Calculated properties

r2SCAN meta-GGA gives Zr2Mo4C3As3 (C2/c) an energy above hull (E_hull) of 80 meV atom⁻¹, a cohesion energy of 5.94 eV per atom, a density of states at the Fermi energy of 0.44 per eV per atom, a band value of the electronic specific heat coefficient of 12.4 mJ/(mol K²) and a density of 8.03 g/cc.